Simulation summary

r2SCAN gives Cu2Ga2Te3Se [No. 5] a conventional cell volume of 414.4 Å³ and a number of formula units Z of 2.
HSE06 predicts that BaCaMo2O8 [No. 82] has a volume of the conventional unit cell of 360.8 Å³ and a number of formula units Z of 2.
r2SCAN+rVV10 gives Zr4FePd [No. 123] a unit cell volume (Z = 1) of 114.6 Å³.
r2SCAN+rVV10 predicts that C18H18N2O [No. 2] has a volume of the unit cell (Z = 2) of 695.8 Å³.
PBE predicts that hafnium [No. 225] has a unit cell volume (4 atoms) of 90.18 Å³.
PBEsol+D3 predicts that carbon disulfide [No. 136] has a cell volume (Z = 2) of 147.6 Å³.
PBEsol gives Li2AgAsSeS3 [No. 8] a unit cell volume of 336.2 Å³ and a number of atoms in the cell of 16.
MACE-MPA-0 (machine-learned potential) predicts that ZrSe [P63/mmc] has a unit cell volume of 80.54 Å³ and a number of formula units Z of 2.
AM05 predicts that Sr2LaTaO6 [No. 12] has a unit cell volume of 302.1 Å³ and a number of formula units Z of 2.
PBEsol gives MgGaAlSe4 [I-4] a conventional cell volume of 350.2 Å³ and a number of atoms in the cell of 14.
r2SCAN predicts that BaLa2TeO7 [No. 14] has a cell volume of 651.6 Å³ and a number of atoms in the cell of 44.
PBEsol predicts that Ca4ZnO5 [I4] has a unit cell volume (20 atoms) of 257.7 Å³.
HSE06 gives calcium hydride [No. 225] a unit-cell volume of 159.7 Å³ and a number of atoms in the cell of 12.
PBE gives Re2P [Pnma] a unit-cell volume of 166.3 Å³ and a number of formula units Z of 4.
HSE06 gives CeHfSbO6 [No. 149] a cell volume (Z = 1) of 127.5 Å³.
PET-MAD-S 1.6+D3(BJ) (machine-learned potential) predicts that HgB2C8N8 [No. 164] has a unit cell volume of 318.7 Å³ and a number of atoms in the cell of 19.
HSE06 gives chalcopyrite ZnSnAs2 [I-42d] a unit-cell volume (16 atoms) of 408.3 Å³ and a volume per atom of 25.52 Å³.
r2SCAN predicts that K2NaAlO3 [P-1] has a cell volume of 214.1 Å³ and a number of atoms in the cell of 14.
PET-MAD-S 1.6 (machine-learned potential) predicts that W2Al2BC [Amm2] has a cell volume of 136.2 Å³ and a number of formula units Z of 2.
PBE predicts that rock-salt AgCl [Fm-3m] has a cell volume V of 176.6 Å³ and a number of formula units Z of 4.
rev-vdW-DF2 gives ScCu4Al [No. 216] a volume of the conventional unit cell of 332.1 Å³ and a number of atoms in the cell of 24.
r2SCAN gives LuCr2AlO6 [No. 146] a unit-cell volume (hexagonal axes) of 307.3 Å³, a number of atoms in the cell of 30 and a volume per atom of 10.24 Å³.
r2SCAN predicts that Sr2Se3 [No. 2] has a volume of the conventional unit cell (5 atoms) of 151.0 Å³.
r2SCAN predicts that W3Al [No. 223] has a unit cell volume of 122.9 Å³ and a number of formula units Z of 2.